Simulation summary

According to DFT-r2SCAN, Pd9AuIn2 (space group P4/mmm, tetragonal) has a Vzz(In) of -0.72 ×10²¹ V/m², an indium electric field gradient (EFG) asymmetry parameter of 0.00, a magnitude of the In quadrupole coupling constant of 13.5 MHz and a highest In NQR frequency of 2.25 MHz.
At the DFT-r2SCAN level, ScPd8 (space group I4/mmm) shows a Vzz(Sc) of -0.18 ×10²¹ V/m², a scandium electric field gradient (EFG) asymmetry parameter of 0.00, a magnitude of the Sc quadrupole coupling constant of 0.936 MHz and a highest Sc NQR frequency of 0.201 MHz.
According to DFT-r2SCAN, Ca2Pt2Bi (space group C2/c, monoclinic) has a Vzz(Ca) of 2.01 ×10²¹ V/m², a calcium electric field gradient (EFG) asymmetry parameter of 0.77, a magnitude of the Ca quadrupole coupling constant of 1.98 MHz, a highest Ca NQR frequency of 0.398 MHz, a Vzz(Bi) of 25.8 ×10²¹ V/m² and a bismuth electric field gradient (EFG) asymmetry parameter of 0.50.
According to DFT-r2SCAN, ordered Cs0.25Rb0.5K0.25Au (space group R-3m, rhombohedral) has a Vzz(Cs) of -0.26 ×10²¹ V/m², a cesium electric field gradient (EFG) asymmetry parameter of 0.00, a magnitude of the Cs quadrupole coupling constant of 0.022 MHz, a highest Cs NQR frequency of 0.005 MHz, a Vzz(Rb) of 0.32 ×10²¹ V/m² and a rubidium electric field gradient (EFG) asymmetry parameter of 0.00.